Simulation summary

* trigonal F9 Hg1 Ni2 Rb3 [#164]: HSE06 computed direct band gap 4.53 eV, computed band gap including spin-orbit coupling 4.46 eV
* γ-B: HSE06 computed direct band gap 2.39 eV; vs observed: band gap = 2.1 eV (γ (orthorhombic))
* monoclinic Ir1 K1 O8 P2 [#12]: HSE06 computed direct band gap 1.55 eV
* KRaBiO4 [I4mm]: HSE06 computed direct band gap 2.74 eV, computed band gap including spin-orbit coupling 2.29 eV, computed spin-orbit-corrected direct band-gap energy 2.62 eV
* HoPO4 [I41/amd]: HSE06 (remark: 4f levels left out) computed direct band gap 8.06 eV
* SiN2 [Pa-3]: HSE06 computed direct band gap 7.34 eV
* orthorhombic Au1 Cs1 O2 [#63]: r2SCAN computed direct band gap 2.25 eV, computed band gap including spin-orbit coupling 2.02 eV
* triclinic C18H16F4N2 [#2]: HSE06 computed direct band gap 4.18 eV, computed band gap including spin-orbit coupling 4.18 eV
* triclinic Au1 Cl2 [#2]: HSE06 computed direct band gap 1.81 eV, computed band gap including spin-orbit coupling 1.39 eV, computed spin-orbit-corrected direct band-gap energy 1.77 eV
* cubic Br6 Ce1 Fr2 Na1 [#225]: r²SCAN+U computed direct band gap 2.12 eV, computed band gap including spin-orbit coupling 2.07 eV
* monoclinic Cu1 Mg5 O6 [#12]: r²SCAN+U computed direct band gap 1.99 eV
* monoclinic Bi1 In1 K2 O4 [#10]: HSE06 computed direct band gap 3.36 eV, computed band gap including spin-orbit coupling 2.37 eV, computed spin-orbit-corrected direct band-gap energy 3.06 eV
* chalcopyrite ZnSiP2 [#122]: PBE computed direct band gap 1.35 eV; vs observed: smallest direct gap = 3.03 eV (80 K, thermoreflection)
* tetragonal Br3 Ge1 I1 Tl2 [#107]: HSE06 computed direct band gap 1.45 eV, computed band gap including spin-orbit coupling 1.37 eV, computed spin-orbit-corrected direct band-gap energy 1.37 eV
* monoclinic K2 Mo1 O4 [#12]: HSE06 computed direct band gap 6.02 eV
* CsAtBr4 [C2/c]: HSE06 computed direct band gap 2.87 eV, computed band gap including spin-orbit coupling 2.62 eV, computed spin-orbit-corrected direct band-gap energy 2.62 eV